Computed values

hexagonal N2 Ti1 W1 in #187 was studied in PBEsol+DMFT, where its Sommerfeld coefficient γ equals 3.852 mJ/(mol K²).

The (110) surface of Ti3Mo2Co in P4/mmm (8.7 Å film) was studied in PBEsol+DMFT, where its Sommerfeld coefficient γ equals 26.388 mJ/(mol K²).

cubic palladium(II) bromide (PdBr2) in #205 was studied in PBEsol+DMFT, where its Sommerfeld coefficient γ equals 6.402 mJ/(mol K²).

trigonal Pd1 Pt1 Sb2 in #164 was studied in PBEsol+DMFT, where its Sommerfeld coefficient γ equals 4.344 mJ/(mol K²).

Within PBEsol+DMFT, hexagonal Ga1 Pd1 Sc1 (10-10) in #189 (6.3 Å film) is found to have a Sommerfeld coefficient γ of 5.379 mJ/(mol K²).

Within PBEsol+DMFT, the (100) surface of Ni7Al in I4/mmm (5.2 Å film) is found to have a Sommerfeld coefficient γ of 177.76 mJ/(mol K²).

Within PBEsol+DMFT, Mn3FeB3C in Pm (+1.6% biaxial strain in the (001) plane) is found to have a Sommerfeld coefficient γ of 67.504 mJ/(mol K²).

trigonal Al3 Pd2 Rh1 in #164 was studied in PBEsol+DMFT, where its Sommerfeld coefficient γ equals 6.336 mJ/(mol K²).